Computed values

Task: estimate the r2SCAN+rVV10 with HSE06 band edges result for ThO2 (110) (Fm-3m) grown on NiFe2O4 (100) (Imma) [spinel (110)].
Answer: valence band offset of ThO2 with respect to NiFe2O4 -1.17 eV and conduction band offset of ThO2 with respect to NiFe2O4 2.35 eV